DFT results

hexagonal Pd2Ge in P-62m was studied in PBE+D3, where its volume of the conventional unit cell (9 atoms) equals 133.3 Å³.

orthorhombic Mo₂Al₃ in Fdd2 was studied in PBEsol, where its volume of the conventional unit cell (40 atoms) equals 593.2 Å³.

Sn3SSeTe in I4mm was studied in PBEsol, where its volume of the conventional unit cell (12 atoms) equals 327.2 Å³ and its volume per atom equals 27.27 Å³.

Within PET-OMat-S (machine-learned potential), trigonal Ba₂TiVS₆ in P3̄m1 is found to have a volume of the conventional unit cell of 227.4 Å³, a number of formula units Z of 1 and a volume per atom of 22.74 Å³.

trigonal ScAl₇P₈ in P3m1 was studied in r2SCAN+rVV10, where its volume of the conventional unit cell (16 atoms) equals 337.0 Å³.

Within HSE06, PbAu2GeO4 in I222 is found to have a volume of the conventional unit cell of 277.4 Å³ and a number of atoms in the cell of 16.

monoclinic CdSnGeZnO₄ in Pm was studied in MS-PBEl, where its volume of the conventional unit cell equals 121.0 Å³ and its number of formula units Z equals 1.

monoclinic Ta₂NiMo₆ in C2/m was studied in HSE12s, where its volume of the conventional unit cell (18 atoms) equals 278.5 Å³.

trigonal Na₂RhF₆ in P3̄1m was studied in r2SCAN, where its volume of the conventional unit cell equals 117.1 Å³ and its number of formula units Z equals 1.

orthorhombic SnO in Pmn2₁ was studied in rev-vdW-DF2 (remark: doubtful: it relaxed to a cell whose proportions differ from the given one's by over 8%), where its volume of the conventional unit cell (Z = 2) equals 78.57 Å³ and its volume per atom equals 19.64 Å³.

Within PET-OMat-S (machine-learned potential), Hf4ZrN5 in R-3m is found to have a volume of the conventional unit cell (hexagonal axes, 30 atoms) of 352.6 Å³.

cubic AgBC₄N₄ in P4̄3m was studied in SevenNet-l3i5 (machine-learned potential), where its volume of the conventional unit cell equals 193.9 Å³ and its number of formula units Z equals 1.

ScSb2Se2S2Br in C2/m was studied in r2SCAN, where its volume of the conventional unit cell (Z = 2) equals 416.6 Å³ and its volume per atom equals 26.03 Å³.

hexagonal BaRh₃B₂ in P6/mmm was studied in r2SCAN, where its volume of the conventional unit cell equals 84.48 Å³ and its number of atoms in the cell equals 6.

Within r2SCAN, monoclinic Ba₃PdCd₃ in C2/m is found to have a volume of the conventional unit cell (28 atoms) of 969.9 Å³ and a volume per atom of 34.64 Å³.

Within PBE, rhombohedral ordered Sn₀.₁₂₅Ge₀.₈₇₅ in R3m is found to have a volume of the conventional unit cell (hexagonal axes) of 627.4 Å³ and a number of atoms in the cell of 24.